Calculated properties

Formula & Space group & Case & Method & Result \\
\hline
chalcopyrite SnMgAs$_2$ & - & conduction-band electrons & r2SCAN+SOC & max. power factor/τ (Seebeck magnitude ≥ 100 μV/K, T = 300 K) 1.2 ×10¹⁰ W/(m K² s); max. power factor/τ (Seebeck magnitude ≥ 100 μV/K, T = 600 K) 3.2 ×10¹⁰ W/(m K² s) \\
Ni$_2$Si (100) [Pnma]/CaF$_2$ (111) [Fm$\bar{3}$m] interface & - & - & r2SCAN+rVV10 & shortest interatomic distance across the interface 1.99 Å; interfacial dipole 1.40 eV \\
C$_{12}$H$_{10}$N$_2$ & Pc & - & r2SCAN+rVV10 & energy offset between the first and second valence bands 0.00 eV \\
NdSm2Tb5 & Pbam & - & DFT-r2SCAN & bulk resistivity times mean free path along the axis where the product is largest 15.8 ×10⁻¹⁶ Ω m² \\
Ba$_2$Cm(BO$_3$)$_2$Cl & P2$_1$/m & - & DFT-r2SCAN & maximum spin moment within an atomic sphere 6.39 μB \\
In2WO4 & P-3m1 & - & r2SCAN+U & energy offset between the first and second valence bands 0.63 eV \\
MnSeO4 & Cmcm & O 1s core level & r2SCAN+U & binding energy E$_B$ (E$_{VBM}$ = 0) 530.19 eV \\
SnIn$_2$ZnO$_6$ & R3 & - & LDA (VWN) & direction-averaged hole mass m$_h$ (harmonic mean) 1.915 mₑ \\